First-principles data

We ran HSE12s on tetragonal PtFe7 (space group I4/mmm, tetragonal) (remark: another spin order may be lower) and found that its net moment is 21.92 μB per formula unit.

When orthorhombic Sn3CuO4 (space group Fmm2, orthorhombic) is calculated with r²SCAN+rVV10, the net moment is 0.00 μB per formula unit.

When Ce2Zr2O7 (space group Fd-3m) is calculated with r²SCAN (remark: the magnetic order is undecided), the net moment is 2.00 μB per formula unit.

We ran HSE03 on CsCl-type PdMn (remark: not the ground state) and found that its net moment is 4.83 μB per formula unit.